Computed values

HSE06 hybrid DFT predicts that AgTaO3 (R-3c) has a net magnetic moment per formula unit of 0.00 μB. r2SCAN meta-GGA gives Rb2KNpO4 (C2/m) a net magnetic moment per formula unit of 2.0 μB.